Fe5Ir4 (#139) by r²SCAN (remark: metallic, and in good metals electrons carry most of the heat) → B/G 2.40, longitudinal acoustic velocity 4.94 km s⁻¹, sound velocity vT (shear mode) 2.55 km s⁻¹, average sound speed v_avg 2.86 km s⁻¹, Debye characteristic temperature 360 K, lower limit of lattice thermal conductivity 1.0 W/(m K)
Bi2Sr2Te5 (#164) by rev-vdW-DF2 → volume 35.9 Å^3/atom
C12H13N5O2S (P-1) by r2SCAN+rVV10 → hole effective mass mh* at 15° from [100] 10 m_e, hole effective mass at 14° from the c* axis 41 m_e
MgCo2O3 (Cmc21) by r2SCAN+U → calculated smallest valence-to-conduction band separation at the same k-point 2.15 eV
C18H15ClN4O2 (#2) by r2SCAN+rVV10 shifted to the HSE06 gap → refractive index in the long-wavelength limit 2.08, high-frequency relative permittivity 4.32, refractive index at 589 nm 2.67, long-wavelength Δn 0.974, 589 nm birefringence 2.120, direct-transition absorption onset at α = 1 × 10⁴ cm⁻¹ 2.20 eV
AgPt3Zn2 (#123) by PBEsol → near-Fermi-level density of states (DOS, window half-width ≈ 0.2 eV) 0.291 states/eV per atom, Voigt–Reuss–Hill shear modulus 63.81 GPa, Young's modulus (Voigt–Reuss–Hill average) 172.9 GPa, C11 317.9 GPa, C12 110.6 GPa, C13 176.3 GPa
Na4Hf2Ge3O12 (R-3c) by r²SCAN → elastic constant C11 203 GPa, elastic constant C12 82.7 GPa, elastic constant C13 60.1 GPa, elastic constant C33 118 GPa, elastic constant C44 55.4 GPa, elastic constant C14 -5.9 GPa
Bi2La6Sb3Te (#12) by r2SCAN+rVV10 → avg. Bader vol. (La) 24.8 Å³, avg. Bader vol. (Bi) 46.7 Å³, avg. Bader vol. (Sb) 45.1 Å³, avg. Bader vol. (Te) 44.5 Å³
CaPbSO6 (P312) by HISS+SOC → volume 12.1 Å^3/atom
CsP2S7V (#5) by r2SCAN shifted to the HSE06 gap → refractive index at 589 nm for light polarized along c 2.09, n (E ∥ b, λ = 589 nm) 2.27, RI (589 nm, ⊥ bc plane) 2.33
Pb4Sn3S7 (Imm2) by PBEsol → volume 24.8 Å^3/atom
La3O12Sb5 (#217), substitutional N on the O site by the study of a defect (r2SCAN, against HSE06's band edges, with one trapped carrier's self-interaction removed) → defect formation energy at mid-gap under the most favorable growth conditions 2.46 eV
Sr2Pt3Ga4Ge (P-4m2) by r²SCAN → reflectivity (450 nm) 57 %, reflectivity (550 nm) 67 %, reflectivity (633 nm) 64 %, reflectivity (650 nm) 65 %
FLa3N4Si (#62) by r²SCAN → F_vib(50 K) 61 meV/atom, F_vib(100 K) 59 meV/atom, F_vib(200 K) 46 meV/atom, F_vib(298 K) 26 meV/atom, F_vib(600 K) -73 meV/atom, F_vib(1000 K) -260 meV/atom
BeTe(110) on AgInS2(110) by HSE06 (remark: not checked against measurements) → Ev(film) - Ev(substrate) 0.92 eV, Ec(film) - Ec(substrate) 1.85 eV
GeN2SnY4 (#187), neutral Sn vacancy, Sn-rich by r²SCAN (remark: Another defect let the crystal relax to a form that is 4 meV per atom lower, so the crystal may be unstable, though in a metal so small a gain may come from the sampling of k-points) → ΔEf 2.35 eV
BaGeI8Sr2 (#10) by r2SCAN+rVV10 → volume 44.8 Å^3/atom
Sr2RhO4 (distrontium rhodate) (#142), temp. 600 K by r²SCAN → phononic part of the thermal conductivity 1.8 W/(m K), κ_lat without phonon-isotope scattering 1.8 W/(m K), κ_lat (grain size 100 nm) 1.6 W/(m K), lattice thermal diffusivity (D_lat) 0.61 mm²/s, ρc_v 2.88 MJ/(m³ K), heat-capacity-weighted anharmonic phonon linewidth as a percentage of frequency 7.2
GaTaO4 (gallium tantalate) (#30) by r²SCAN → static dielectric constant 22.8
cubic scandium oxide, complex formed by interstitial H and substitutional Mg on the Sc site by r²SCAN → metastable ε(1-/2-) − Ev 1.73 eV
BaBe2O8P2 (#164) by r²SCAN → energy above hull (E_hull) 0.0 meV/atom, cohesive energy of the solid 5.94 eV per atom, mass density 3.48 g/cm3 [measured: BaBe2O8P2 (minjiangite, P6/mmm): density 3.507 g/cm³ (single crystal, X-ray density)]
IrRhW2 (#123) by r²SCAN → volume 14.8 Å^3/atom
LaN2Y (#33) by r²SCAN → mass density 5.45 g/cm3, ΔE vs. competing phases 102 meV/atom, cohesive energy of the solid 6.05 eV per atom
crystalline Cr3Mo electrode on ZrO2 by r²SCAN (remark: a learned potential made the glass; this method failed its lab check) → effective work function (EWF) 3.883 eV